Simulation summary

Formula; Space group; Method; Result
Y2Mg5; Ibam; DFT-r2SCAN; "hull distance 86 meV/atom; energy of cohesion 2.41 eV atom⁻¹; total DOS at the Fermi energy 0.85 per eV per atom; γ_bare 14.07 mJ/(mol K²); calculated density 2.71 g cm⁻³"
Hf2VMn3; R-3m; DFT-r2SCAN; "hull distance 1 meV/atom; energy of cohesion 4.70 eV atom⁻¹; total DOS at the Fermi energy 0.62 per eV per atom; γ_bare 8.70 mJ/(mol K²); calculated density 10.05 g cm⁻³; ΔE_f with SOC -0.193 eV atom⁻¹"